Calculated properties

Compound & Space group & Theory & Result \\
\hline
cubic perovskite BaTiO$_{3}$ & - & DFT (PBE) & cell volume V 65.03 Å³; number of formula units Z 1 \\
tetragonal TaV$_{4}$C$_{5}$ & #87 & r2SCAN meta-GGA & unit cell volume (Z = 2) 188.6 Å³; volume per atom 9.430 Å³ \\